DFT results

Pb₂SnSrTe₄ [P4/mmm] was studied in PET-OMat-S (machine-learned potential), where its stiffness matrix element C44 equals 10.26 GPa, its Poisson's ratio ν_H in the Hill approximation equals 0.279, its longitudinal acoustic velocity (polycrystalline average) equals 3.066 km s⁻¹, its aggregate shear-wave velocity V_S equals 1.699 km s⁻¹ and its Θ_D (elastic) equals 171.3 K.
Within r²SCAN, xenotime-type lutetium arsenate is found to have a stiffness matrix element C44 of 75.33 GPa, a largest normal-mode wavenumber at the simulation cell's Brillouin-zone center of 903.1 cm⁻¹, a Poisson's ratio ν_H in the Hill approximation of 0.304, a longitudinal acoustic velocity (polycrystalline average) of 6.012 km s⁻¹, an aggregate shear-wave velocity V_S of 3.192 km s⁻¹ and a Θ_D (elastic) of 455.4 K.